Calculated properties

Task: estimate the DFT-r2SCAN result for cubic BiLa<sub>6</sub>Mg<sub>23</sub> in Fm-3m.
Answer: electronic density of states at the Fermi level N(E<sub>F</sub>) 0.61 per eV per atom

Q: What does DFT-r2SCAN give for Sr2ZnSi in P21/m?
A: The electronic density of states at the Fermi level N(E<sub>F</sub>) is 0.096 per eV per atom.

Task: estimate the DFT-r2SCAN result for cubic Ge<sub>6</sub>Tc<sub>7</sub>U<sub>4</sub> in Im-3m.
Answer: electronic density of states at the Fermi level N(E<sub>F</sub>) 0.50 per eV per atom

Task: estimate the DFT-r2SCAN result for NaLiRhO3 in C2/m.
Answer: electronic density of states at the Fermi level N(E<sub>F</sub>) 0.56 per eV per atom

Task: estimate the DFT-r2SCAN result for Mg7In3 in C2/m.
Answer: electronic density of states at the Fermi level N(E<sub>F</sub>) 0.38 per eV per atom

Task: estimate the DFT-r2SCAN result for monoclinic AuPSe<sub>2</sub>Y<sub>4</sub> in P2/m.
Answer: electronic density of states at the Fermi level N(E<sub>F</sub>) 0.50 per eV per atom

Q: What does DFT-r2SCAN give for Ti2NbC in C2/m?
A: The electronic density of states at the Fermi level N(E<sub>F</sub>) is 0.82 per eV per atom.

Task: estimate the DFT-r2SCAN result for orthorhombic Ag<sub>4</sub>Au<sub>4</sub>Pd<sub>3</sub> in Amm2.
Answer: electronic density of states at the Fermi level N(E<sub>F</sub>) 0.28 per eV per atom

Q: What does DFT-r2SCAN give for orthorhombic AgCa<sub>3</sub>Sn in Cmcm?
A: The electronic density of states at the Fermi level N(E<sub>F</sub>) is 0.39 per eV per atom.

Task: estimate the DFT-r2SCAN result for tetragonal Pd<sub>2</sub>Si (palladium silicide) in P4/nmm.
Answer: electronic density of states at the Fermi level N(E<sub>F</sub>) 0.13 per eV per atom

Task: estimate the DFT-r2SCAN result for tetragonal Cu<sub>4</sub>P<sub>2</sub>Sr in P4<sub>2</sub>/mnm.
Answer: electronic density of states at the Fermi level N(E<sub>F</sub>) 0.19 per eV per atom

Task: estimate the DFT-r2SCAN result for cubic GeLa<sub>6</sub>Zn<sub>23</sub> in Fm-3m.
Answer: electronic density of states at the Fermi level N(E<sub>F</sub>) 0.37 per eV per atom